First-principles data

| Crystal | Space group | System | Method | Remark | Result |
|---|---|---|---|---|---|
| MgSr₂TeO₆ | C2/m | oxygen-site vacancy, 8j position, fractional coordinates 0.02, 0.26, 0.28, at the defect's most favourable allowed chemical potentials | r2SCAN with HSE06 band edges | further charges may be stable | energy of defect formation with the Fermi level at the gap centre 1.46 eV |
| HfMnGe | P-62m | - | DFT-r2SCAN | - | atomic volume 16.6 A^3/atom |
| SnCu₂Ba | R3̄m | - | DFT-r2SCAN | - | mean Bader charge on barium atoms 1.22 e; mean Bader charge on copper atoms -0.34 e; mean Bader charge on tin atoms -0.54 e |
| ScCo contact to diamond (110) | - | - | DFT-r2SCAN | - | interfacial energy 3.52 J/m² |
| cubic Si₃N₄ | - | antisite silicon on the nitrogen sublattice | r2SCAN with HSE06 band edges | - | E(2+/3+) - E_VBM 2.44 eV; E_CBM - E(2+/3+) 2.31 eV; E(+/2+) - E_VBM 2.82 eV; E_CBM - E(+/2+) 1.94 eV; E(0/+) - E_VBM 3.07 eV; E_CBM - E(0/+) 1.68 eV |
| In₂BiTe₄ | P4/nnc | - | r2SCAN+rVV10 | - | Bi RMS displacement per axis at 0 K 0.040 Å; In RMS displacement per axis at 0 K 0.044 Å; Te RMS displacement per axis at 0 K 0.043 Å |
| AgSrTeF | P4/nmm | - | DFT-r2SCAN | - | energy above the convex hull 0.0 meV per atom; atomisation energy per atom 4.11 eV per atom; volumetric mass density 6.24 g/cc; formation energy E_f calculated with spin–orbit coupling (SOC) -2.151 eV per atom |
| SnZn₂Si₂As₂Se | P4̄m2 | - | DFT-r2SCAN | - | modulus of rigidity 39 GPa; Young modulus 98 GPa |